Simulation summary

Compound & Space group & Method & Result & observed \\
\hline
InAl2As2Sb & I-4m2, tetragonal & r²SCAN & theoretical energy band gap 1.1 eV & - \\
chalcopyrite silver indium telluride & - & r²SCAN+rVV10 & energy above the ground-state hull 0.0 meV per atom; cohesive energy 3.03 eV/atom; density ρ 5.93 g/cm^3; formation energy with SOC -0.319 eV/atom & cohesive energy 2.68 eV per atom (mass spectrometry), density 6.12 g/cm³ (chalcopyrite, X-ray), formation enthalpy -123 kJ/mol \\
Li7SbO6 & R3, rhombohedral & r²SCANh & theoretical energy band gap 5.6 eV & - \\
ZrCuAg2 & I-4m2, tetragonal & HSE12s & theoretical energy band gap 0.0 eV & - \\